Calculated properties

r2SCAN run on Ba2Ga2Zn15 in R-3m, #166 finished: interband ε2 (0.5 eV) = 101, interband ε2 (0.75 eV) = 83, interband ε2 (1 eV) = 66, interband ε2 (1.25 eV) = 57, interband ε2 (1.5 eV) = 55, interband ε2 (2 eV) = 38
r2SCAN run on Bi4Pt3 in C2/m, #12 finished: interband ε2 (3 eV) = 12, interband ε2 (5 eV) = 6.6